We ran rev-vdW-DF2 on niobium monosulfide (P6̄m2) (ε_biax = -1% in the (101̄0) plane) and found that its wavenumber of the lowest-lying optical phonon at the Brillouin zone centre (negative if imaginary) is 362.1 cm-1. We ran r²SCAN on Al1 As3 Ga3 P1 (Pmm2) (ε_biax = -3% in the (001) plane) and found that its wavenumber of the lowest-lying optical phonon at the Brillouin zone centre (negative if imaginary) is 70.68 cm-1, its average electronic part of the relative permittivity is 9.917 and its directionally averaged long-wavelength refractive index is 3.149. We ran MACE-MPA-0 (machine-learned potential) on Ag2 B1 Pd6 (Fm3̄m) and found that its wavenumber of the lowest-lying optical phonon at the Brillouin zone centre (negative if imaginary) is 80.58 cm-1. When Au5In (P-62m) is calculated with SevenNet-0 (machine-learned potential) (remark: doubtful: it relaxed to a cell whose proportions differ from the given one's by over 8%), the wavenumber of the lowest-lying optical phonon at the Brillouin zone centre (negative if imaginary) is 29.25 cm-1. When S2 Sb2 Se1 (R3̄m) (4.5 GPa) is calculated with LDA, the wavenumber of the lowest-lying optical phonon at the Brillouin zone centre (negative if imaginary) is 71.96 cm-1. When Sr2MgZnN (P4/mmm) is calculated with HSE, the wavenumber of the lowest-lying optical phonon at the Brillouin zone centre (negative if imaginary) is 55.07 cm-1. We ran GGA-PBEsol on Ag2PbI4 (C2/m) and found that its wavenumber of the lowest-lying optical phonon at the Brillouin zone centre (negative if imaginary) is 10.53 cm-1, its average electronic part of the relative permittivity is 6.235 and its directionally averaged long-wavelength refractive index is 2.497. When magnesium telluride (R3m) is calculated with r²SCAN, the wavenumber of the lowest-lying optical phonon at the Brillouin zone centre (negative if imaginary) is 37.50 cm-1, the average lattice thermal conductivity at 300 K is 14.25 W/(m K), the basal-plane (⊥ c) lattice thermal conductivity at T = 300 K is 14.29 W/(m K), the κL along the c axis at 300 K is 14.17 W/(m K) and the directionally averaged lattice thermal conductivity at 300 K without isotope scattering is 15.06 W/(m K). When O2 Sb1 Sc2 (I4/mmm) is calculated with GGA-PBEsol, the wavenumber of the lowest-lying optical phonon at the Brillouin zone centre (negative if imaginary) is 66.08 cm-1. When S2 Se4 W3 (P3m1) (in the Pt₃S₂Se₄ lattice) is calculated with r2SCAN+rVV10, the wavenumber of the lowest-lying optical phonon at the Brillouin zone centre (negative if imaginary) is 38.21 cm-1. We ran PET-OMAD-S (machine-learned potential) on Au1 F1 O2 Sr2 (R3̄m) and found that its wavenumber of the lowest-lying optical phonon at the Brillouin zone centre (negative if imaginary) is 57.22 cm-1. When Cl1 Li1 O2 (Cmcm) (1 GPa) is calculated with r2SCAN+D3(BJ), the wavenumber of the lowest-lying optical phonon at the Brillouin zone centre (negative if imaginary) is 48.10 cm-1. When Ba1 Cl1 Lu1 O6 (P312) is calculated with r²SCAN, the wavenumber of the lowest-lying optical phonon at the Brillouin zone centre (negative if imaginary) is -43.70 cm-1, the average electronic part of the relative permittivity is 3.536 and the directionally averaged long-wavelength refractive index is 1.880. We ran PET-OMat-S (machine-learned potential) on C1 Hf3 N3 Zr1 (Pm3̄m) (ε_biax = +1.6% in the (110) plane) and found that its wavenumber of the lowest-lying optical phonon at the Brillouin zone centre (negative if imaginary) is 138.1 cm-1. We ran LDA on Mg2 Pb1 Sc1 (P4/mmm) (in the Mg₂ScSn lattice) and found that its wavenumber of the lowest-lying optical phonon at the Brillouin zone centre (negative if imaginary) is 136.1 cm-1. When O1 Sb2 Sr5 Te1 (P4/mmm) is calculated with r²SCAN, the wavenumber of the lowest-lying optical phonon at the Brillouin zone centre (negative if imaginary) is 40.96 cm-1. When Pd5Ni2 (I4/mmm) is calculated with GGA-PBEsol, the wavenumber of the lowest-lying optical phonon at the Brillouin zone centre (negative if imaginary) is 71.71 cm-1. When Ba1 Cu1 Ge1 (P6₃/mmc) is calculated with GGA-PBEsol, the wavenumber of the lowest-lying optical phonon at the Brillouin zone centre (negative if imaginary) is 58.19 cm-1, the ab-plane electron-phonon resistivity at 300 K is 26.13 micro-ohm cm, the c-axis electron-phonon resistivity at 300 K is 111.5 micro-ohm cm, the e-ph coupling constant is 0.529 and the electronic MFP λe (T = 300 K) is 4.201 nm. We ran r²SCAN on Au1 La1 Sn1 (P6₃mc) and found that its wavenumber of the lowest-lying optical phonon at the Brillouin zone centre (negative if imaginary) is 50.36 cm-1. When Rh2 Ta1 (Cmcm) is calculated with HSE, the wavenumber of the lowest-lying optical phonon at the Brillouin zone centre (negative if imaginary) is 88.55 cm-1. We ran r²SCAN on MgAsO3 (R-3) (remark: doubtful: two programs disagree under PBEsol) and found that its wavenumber of the lowest-lying optical phonon at the Brillouin zone centre (negative if imaginary) is -88.18 cm-1. We ran r²SCAN on Ga2 Se1 Te2 (Imm2) (4 GPa) and found that its wavenumber of the lowest-lying optical phonon at the Brillouin zone centre (negative if imaginary) is 52.59 cm-1, its average lattice thermal conductivity at 300 K is 5.087 W/(m K) and its directionally averaged lattice thermal conductivity at 300 K without isotope scattering is 5.209 W/(m K). We ran MACE-MPA-0 (machine-learned potential) on ZrCo2P2 (P-3m1) and found that its wavenumber of the lowest-lying optical phonon at the Brillouin zone centre (negative if imaginary) is 147.7 cm-1. When ZrTiTe4 (P2/m) (-1.2% biaxial strain in the (100) plane) is calculated with rVV10, the wavenumber of the lowest-lying optical phonon at the Brillouin zone centre (negative if imaginary) is 66.00 cm-1. We ran LDA on iridium monosilicide (P4/nmm) and found that its wavenumber of the lowest-lying optical phonon at the Brillouin zone centre (negative if imaginary) is 87.56 cm-1. We ran GGA-PBEsol on Bi1 I1 Mg1 S2 (C2/m) and found that its wavenumber of the lowest-lying optical phonon at the Brillouin zone centre (negative if imaginary) is 35.02 cm-1. We ran GGA-PBEsol on Se1 Sn3 Te2 (I4/mmm) (in the Pb₃SeTe₂ lattice) and found that its wavenumber of the lowest-lying optical phonon at the Brillouin zone centre (negative if imaginary) is -71.25 cm-1. When ZrRhNiIn (F-43m) is calculated with GGA-PBEsol, the wavenumber of the lowest-lying optical phonon at the Brillouin zone centre (negative if imaginary) is 112.8 cm-1. When AlB2-type magnesium diboride (P6/mmm) (shear strain of +3% between the [11̄00] and [112̄0] directions) is calculated with r²SCAN, the wavenumber of the lowest-lying optical phonon at the Brillouin zone centre (negative if imaginary) is 329.4 cm-1. We ran r²SCAN on As5 B2 Ga2 In1 (R3m) (1.5 GPa) and found that its wavenumber of the lowest-lying optical phonon at the Brillouin zone centre (negative if imaginary) is 37.17 cm-1. We ran GGA-PBEsol on Sc2MgZn (P4/mmm) and found that its wavenumber of the lowest-lying optical phonon at the Brillouin zone centre (negative if imaginary) is 149.6 cm-1, its ab-plane electron-phonon resistivity at 300 K is 58.53 micro-ohm cm, its c-axis electron-phonon resistivity at 300 K is 36.76 micro-ohm cm, its e-ph coupling constant is 0.300 and its electronic MFP λe (T = 300 K) is 3.844 nm. When C1 Co2 Ru1 Sc1 (P4/mmm) (ε_biax = +2% in the (001) plane) is calculated with PET-OMat-S (machine-learned potential), the wavenumber of the lowest-lying optical phonon at the Brillouin zone centre (negative if imaginary) is 138.1 cm-1.